Fd-3m Ge (110)/I-42d CuInSe2 (110) interface
functional: r2SCAN+rVV10 with dielectric-dependent hybrid r2SCAN band edges
remark: this method missed its lab check
Ec(Ge) - Ec(CuInSe2): 0.53 eV
measured: the interface of Ge with CuInSe2: conduction band offset 0.25 eV (in size, amorphous Ge on fractured CuInSe2, staggered gaps, photoemission)

CdS (R3m)
functional: r2SCAN+SOC
σ/τ at zero doping and T = 900 K: 0.00026 ×10¹⁸ per Ω m s

tetragonal PdAuIn4 (#123)
functional: mBEEF
enthalpy of formation: -0.46 eV/atom

triclinic Sc2TeSe3 (#1), -4.5% biaxial strain in the (010) plane, other dimensions held
functional: PET-OMat-S (machine-learned potential)
min. optical phonon freq. at Γ (imag. as negative): 34.94 cm^-1

film of P21/m HfTe3 (001) on Fm-3m HfN (100)
functional: r2SCAN+rVV10
ideal work of separation (W_sep): 1.45 J/m^2
minimum distance across the interface d_min: 3.04 Å
contact potential difference Φ(HfTe3) − Φ(HfN): 2.96 eV

rhombohedral K3Pu3SbSe8 (#166)
functional: r2SCAN+rVV10
zz component of the K electric-field-gradient tensor in its principal axis system: -1.23 ×10²¹ V/m²
EFG asymmetry parameter η at the K site: 0.23
magnitude of CQ(K): 1.80 MHz
highest K NQR frequency: 0.908 MHz
zz component of the Sb electric-field-gradient tensor in its principal axis system: -4.20 ×10²¹ V/m²
EFG asymmetry parameter η at the Sb site: 0.00

rhombohedral Pb2VBr6 (#148)
functional: HSE06
calculated direct band gap: 2.71 eV
calculated Eg (with SOC): 2.15 eV

orthorhombic TlNbF8 (#38)
functional: HSE06
calculated lowest direct band-gap energy E_dir: 4.306 eV